formula, symmetry, system, functional, result
CdSn₅Se₆(010) surface, "C2/m, no. 12", film 18.8 angstroms in thickness, DFT (PBEsol), E_vac − EF 4.38 eV
KV(SO₄)₂, "R3̄, no. 148", absolute temperature 600 K, r2SCAN+U, percentage ratio of third-order to harmonic forces under classical thermal sampling 19; 4ph percentage of the scattering rate of heat-carrying modes 29; percentage contribution of tunneling to thermal conductivity 35
ZrIr2Cu, P4/mmm, -, DFT (r2SCAN), density of states at the Fermi level with spin-orbit coupling 0.85 per eV per atom; cohesion energy calculated with SO coupling 6.15 eV per atom
NiCr3P6Te2O24, P1, -, r2SCAN+U, elastic stiffness C44 56.3 GPa; elastic stiffness C55 58.8 GPa; elastic stiffness C66 55.4 GPa; elastic stiffness C14 -13.7 GPa; elastic stiffness C15 10.9 GPa; elastic stiffness C16 1.0 GPa
Mn₃Si₅, "P4̄n2, no. 118", -, DFT (r2SCAN), (ρλ)_max (worst transport axis) 244 ×10⁻¹⁶ Ω m²; transport spin polarization -100 %
Ag₂FeGaO₄, "P3̄m1, no. 164", -, r2SCAN+U, electron mass m* in the basal (ab) plane 0.66 m0; electron effective mass along [001] 0.28 m0
ScPtSn, "P6̄2m, no. 189", -, DFT (r2SCAN), electronic density of states at the Fermi level N(EF) 0.32 per eV per atom
Nd₂Ni₂Al, "Immm, no. 71", -, DFT (r2SCAN), mean Nd Bader volume 21.1 Å3; mean Ni Bader volume 20.5 Å3; mean Al Bader volume 17.0 Å3